DFT results

3R-Lu₂CCl₂, electrons; r²SCAN with spin–orbit coupling (remark: The undoped crystal's own electrons and holes change the coefficient by 10 μV/K or more up to 10¹⁸ per cm³ at 900 K, and the second set's often at heavier doping and lower temperature too. Those values hang on the gap, and on giving electrons and holes the same relaxation time. r2SCAN usually makes a gap too narrow. HSE06 gives these bands a gap of 1.68 eV); highest power factor over relaxation time (300 K): 25 ×10¹⁰ W/(m K² s); highest power factor over relaxation time (600 K): 48 ×10¹⁰ W/(m K² s); highest power factor over relaxation time (900 K): 70 ×10¹⁰ W/(m K² s)
GeSb₂Se₄ (R-3m), holes; HSE06 with spin–orbit coupling; highest power factor over relaxation time (300 K): 17 ×10¹⁰ W/(m K² s); highest power factor over relaxation time (600 K): 45 ×10¹⁰ W/(m K² s)
Bi₇Ta₃O₁₈ (C2/m), holes; r²SCAN with spin–orbit coupling; highest power factor over relaxation time (300 K): 3.6 ×10¹⁰ W/(m K² s); highest power factor over relaxation time (600 K): 5.2 ×10¹⁰ W/(m K² s); highest power factor over relaxation time (900 K): 5.9 ×10¹⁰ W/(m K² s)
LiCa₂SiN₃ (P2₁/c), holes; HSE06 with spin–orbit coupling; highest power factor over relaxation time (300 K): 16 ×10¹⁰ W/(m K² s); highest power factor over relaxation time (600 K): 17 ×10¹⁰ W/(m K² s); highest power factor over relaxation time (900 K): 17 ×10¹⁰ W/(m K² s)
LiGaW2O8 (P2/c), holes; r²SCAN with spin–orbit coupling (remark: The holes are so heavy that they may hop rather than move in bands, which the calculation assumes); highest power factor over relaxation time (300 K): 17 ×10¹⁰ W/(m K² s); highest power factor over relaxation time (900 K): 19 ×10¹⁰ W/(m K² s)
PtSnS (Pca2₁), electrons; HSE06 with spin–orbit coupling; highest power factor over relaxation time (300 K): 9.9 ×10¹⁰ W/(m K² s); highest power factor over relaxation time (600 K): 32 ×10¹⁰ W/(m K² s); highest power factor over relaxation time (900 K): 60 ×10¹⁰ W/(m K² s)
Zr₃Sn₂S₈ (C2/m), holes; r²SCAN with spin–orbit coupling (remark: The undoped crystal's own electrons and holes change the coefficient by 10 μV/K or more up to 10¹⁸ per cm³ at 600 K and up to 10¹⁹ at 900 K, and the second set's often at heavier doping and lower temperature too. Those values hang on the gap, and on giving electrons and holes the same relaxation time. r2SCAN usually makes a gap too narrow. HSE06 gives these bands a gap of 1.03 eV); highest power factor over relaxation time (with a coefficient of at least 100 microvolt per K, 300 K): 7.8 ×10¹⁰ W/(m K² s)
Ag(C4H4N2)(NO2) (C2/c), electrons; HSE06 with spin–orbit coupling; highest power factor over relaxation time (with a coefficient of at least 100 microvolt per K, 300 K): 4.8 ×10¹⁰ W/(m K² s)